Formula	Space group	System	Functional	Remark	Result
Ga2TeSeS	Cc	-	r²SCAN+rVV10	-	gallium 4s occupation number per atom 1.1; occupied Ga 4s band center relative to the valence band maximum -8.05 eV; gallium 4p occupation number per atom 1.7; tellurium 5s occupation number per atom 1.7; occupied Te 5s band center relative to the valence band maximum -10.96 eV; tellurium 5p occupation number per atom 4.3
CaLa2Zn9	R-3m	-	r²SCAN	-	E_form -0.29 eV per atom
sodalite-type Ca4Al6O13	-	F substituting for O, at (0, 0, 0) on Wyckoff site 2a, growth optimized to form this defect	r²SCAN with HSE06 band edges	further charges may be stable	E_f(q = +1, E_F = E_VBM) -3.85 eV; E_f(q = -1, E_F = E_VBM) 6.37 eV
SrCuGe	I41md	-	r²SCAN	-	plasma energy ħω_p 3.77 eV; v_F,rms 5.44 ×10⁵ m/s; resistivity–mean free path product (ρλ) 19.4 ×10⁻¹⁶ Ω m²; lowest plasma frequency ω_p 3.68 eV; plasma frequency along the direction where it is highest 3.94 eV; ρλ product along the best axis 18.7 ×10⁻¹⁶ Ω m²
Al5InP2As4	P3m1	-	HLE17	-	strong optical absorption onset E_onset at 10 μm⁻¹ 2.969 eV; reflectivity R(λ = 589 nm) 25.96 %; refractive index n (λ = 589 nm) 3.075; extinction coefficient at 589 nm 0.082; refractive index n (λ = 193 nm) 1.788; extinction coefficient at 193 nm 2.673
NaSrCaGeN3	C2/m	(001) slab	r²SCAN	perhaps lowered by a distortion	E_surf 0.86 J/m^2
LaHg2Tl	Fm-3m	-	LDA	doubtful	density of states within about 0.2 eV of the Fermi energy 0.352 states/eV per atom
CsPCl4	C2/m	-	r²SCAN+rVV10	-	E_above_hull 65 meV atom⁻¹; cohesive energy 2.90 eV per atom; mass density 2.55 g/cm3